Simulation summary

Calculations on VAlSr2O5 (#46) with r2SCAN+U yield a heat capacity Cv at 50 K of 25.2 J/(mol K), a heat capacity Cv at 100 K of 73.8 J/(mol K), a heat capacity Cv at 200 K of 139.5 J/(mol K), a heat capacity Cv at 298 K of 173.7 J/(mol K), a heat capacity Cv at 600 K of 207.9 J/(mol K) and a heat capacity Cv at 1000 K of 217.8 J/(mol K).
With PBEsol+DMFT, we obtain for MoTa2Cd (#123) a γel of 3.352 mJ/(mol K²).
Calculations on AlZnSr (#64) with DFT (r2SCAN) yield a hull distance of 46 meV atom⁻¹, an atomisation energy per atom of 2.53 eV per atom, a D(EF) of 0.64 per eV per atom, a bare electronic specific heat coefficient γ of 4.53 mJ/(mol K²) and a ρ of 3.82 g cm⁻³.
Calculations on Hf3ScGe4 (#6) with DFT (r2SCAN) yield a hull distance of 9 meV atom⁻¹, an atomisation energy per atom of 5.56 eV per atom, a D(EF) of 0.43 per eV per atom, a bare electronic specific heat coefficient γ of 8.16 mJ/(mol K²), a ρ of 9.86 g cm⁻³ and a SOC-corrected formation energy of -0.734 eV per atom.
With PBEsol+DMFT, we obtain for GaVS2 (#166) a γel of 6.712 mJ/(mol K²).
With PBEsol+DMFT, we obtain for Hf2Ti2BiSb (I4mm) a γel of 12.282 mJ/(mol K²).
With PBEsol+DMFT, we obtain for Ru2In3Pb (Fmmm) a γel of 8.448 mJ/(mol K²).
Calculations on InRuZr2 (#123) with PBEsol+DMFT yield a γel of 8.556 mJ/(mol K²).